ordered AlSb₀.₁₂₅As₀.₈₇₅ (F-43m) by r²SCAN → shear modulus 43 GPa, Young's modulus 107 GPa